Crystal	Method	Hole barrier from the first layer into the second [eV]	Computed first layer's gap [eV]	Computed second layer's gap [eV]
Ag0.5K0.5NbO3/SrTiO3 heterostructure (substrate: KTa0.5Sb0.5O3(001))	a dielectric-dependent hybrid + spin-orbit coupling	0.122	2.71	3.38